Compound & Symmetry & Method & Result \\
\hline
Hg2USe2 & C2/m & r2SCAN+rVV10 & field gradient Vzz (Se) 1.18 ×10²¹ V/m²; field gradient's asymmetry (Se) 0.69 \\
monoclinic InPd$_5$ & C2/m, monoclinic & r2SCAN & plasma frequency 4.71 eV; rms Fermi velocity 4.38 ×10⁵ m/s; resistivity times mean free path 11.3 ×10⁻¹⁶ Ω m²; lowest plasma frequency 3.94 eV; highest plasma frequency 5.20 eV; resistivity times mean free path along best axis 9.75 ×10⁻¹⁶ Ω m² \\